Calculated properties

Compound  Symmetry  Case  Theory  Remark  E_vac − EF [eV]
intermetallic YRuSn3(100) slab  I4mm  9.3 Å thick film  LDA  doubtful: the cells may differ in a second way, such as a distortion that only some of them made, so their differences needn't come from the stated change  4.42